First-principles data

compound & space group & case & functional & remark & result \\
\hline
Ni4RhHf & F-43m, No. 216 & Au_Rh center, 1 in 4 & r2SCAN meta-GGA & - & electronic density of states near the Fermi level (within about 0.4 eV) 1.067 states/eV per atom \\
monoclinic Ga2S3 & Cc & Ga vacancy, site 4a at 0.16 0.4 0.49, in the growth that favours it most & r2SCAN with HSE06 band edges & further charges may be stable & E_f(q = +3, EF = E_VBM) 1.54 eV; E_f(q = +2, EF = E_VBM) 1.30 eV; E_f(q = +1, EF = E_VBM) 1.59 eV; E_f(q = 0, EF = E_VBM) 2.32 eV; E_f(q = -1, EF = E_VBM) 2.99 eV; E_f(q = -2, EF = E_VBM) 4.66 eV \\